DFT results

Task: estimate the r2SCAN+U result for LaCrPO6 (space group Cc).
Answer: MFP above which phonons contribute half of κL at room temperature from the Boltzmann transport equation with r²SCAN+U 14.4 nm and four-phonon scattering fraction for heat-carrying modes at room temperature from the Boltzmann transport equation with r2SCAN+U 5.5 %

Task: estimate the r2SCAN+U result for Ca2Fe3SbP6O24 (space group R3, No. 146).
Answer: MFP above which phonons contribute half of κL at room temperature from the Boltzmann transport equation with r²SCAN+U 2.0 nm and four-phonon scattering fraction for heat-carrying modes at room temperature from the Boltzmann transport equation with r2SCAN+U 32.8 %

Q: What does r2SCAN+U give for TmCrO3 (space group Pnma)?
A: The MFP above which phonons contribute half of κL at room temperature from the Boltzmann transport equation with r²SCAN+U is 86.3 nm and the four-phonon scattering fraction for heat-carrying modes at room temperature from the Boltzmann transport equation with r2SCAN+U is 10.3 %.